DFT results

Compound; Symmetry; Case; Functional; Remark; Maximum power factor per unit relaxation time (PF/τ) at 300 K [×10¹⁰ W/(m K² s)]; Maximum power factor per unit relaxation time (PF/τ) at 600 K [×10¹⁰ W/(m K² s)]; Maximum power factor per unit relaxation time (PF/τ) at 900 K [×10¹⁰ W/(m K² s)]
antifluorite Rb2Se; Fm-3m; holes; HSE06 with spin–orbit coupling; The holes are so heavy that they may hop rather than move in bands, which the calculation assumes; 12; 15; 15